Calculated properties

With DFT (r2SCAN), we obtain for Ta2NbVIr4Ge4 (I-42m) a net magnetic moment of 0.00 μB per formula unit.
Calculations on monoclinic PdPtSBr2 (Cm) with r²SCAN+rVV10 yield a net magnetic moment of 0.00 μB per formula unit.
Calculations on rhombohedral SrCo2Re2O7 (R32) with PBE+U yield a net magnetic moment of 0.00 μB per formula unit.
With DFT (r2SCAN), we obtain for orthorhombic TaCoNi2 (Pmmn) a net magnetic moment of 0.00 μB per formula unit.
With DFT (r2SCAN), we obtain for triclinic K14Ni2O9 (P1) (remark: another spin order may be lower) a net magnetic moment of 4.05 μB per formula unit.
Calculations on orthorhombic NiC (Cmcm) with r²SCAN+rVV10 yield a net magnetic moment of 0.00 μB per formula unit.
Calculations on trigonal BiIn2Te3 (P-3m1) with r²SCAN+rVV10 yield a net magnetic moment of 0.00 μB per formula unit.
With PBE+U, we obtain for monoclinic Ba2Mg2CoF10 (C2/m) a net magnetic moment of 0.00 μB per formula unit.
Calculations on tetragonal Li5GaAs2S (I-4m2) with r²SCAN+rVV10 yield a net magnetic moment of 0.00 μB per formula unit.
With r²SCAN+rVV10, we obtain for orthorhombic CsPbI3 (Cmcm) a net magnetic moment of 0.00 μB per formula unit.
With DFT (r2SCAN), we obtain for tetragonal Fe2NiB (I-4) a net magnetic moment of 5.53 μB per formula unit.
With PBE+U, we obtain for orthorhombic Ca4Ni6WO16 (Fmm2) a net magnetic moment of 0.00 μB per formula unit.
Calculations on orthorhombic Ba2InSbSe5 (Cmc2_1) with r²SCAN+rVV10 yield a net magnetic moment of 0.00 μB per formula unit.
Calculations on cubic Rb2AgInF6 (Fm-3m) with hybrid DFT (HSE06) yield a net magnetic moment of 0.00 μB per formula unit.
Calculations on tetragonal GeMoO4 (I4_1md) with r²SCAN+U yield a net magnetic moment of 2.00 μB per formula unit.
Calculations on rhombohedral MgMoCl6 (R-3) with TM (remark: another spin order may be lower) yield a net magnetic moment of 2.0 μB per formula unit.
Calculations on NaCeTi2O6 (Pmn21) with r²SCAN+U yield a net magnetic moment of 0.00 μB per formula unit.
With r²SCAN+rVV10, we obtain for orthorhombic CsHfReN4 (Pna2_1) a net magnetic moment of 0.00 μB per formula unit.
Calculations on monoclinic CaSiAs2S6 (P2_1) with DFT (r2SCAN) yield a net magnetic moment of 0.00 μB per formula unit.
Calculations on ZnFe4CrO8 (I-4m2) with r²SCAN+U yield a net magnetic moment of 16.00 μB per formula unit.
With DFT (r2SCAN), we obtain for Ti12Pt2Au4C9 (R-3m) a net magnetic moment of 0.00 μB per formula unit.
With DFT (r2SCAN), we obtain for Ca2Co2RhIr2B4 (Fmmm) a net magnetic moment of 0.00 μB per formula unit.
With DFT (r2SCAN), we obtain for hexagonal GaV3N2 (P6_3/mmc) a net magnetic moment of 0.00 μB per formula unit.
With DFT (r2SCAN), we obtain for tetragonal Pt2AuO6 (P4_2/mnm) a net magnetic moment of 0.00 μB per formula unit.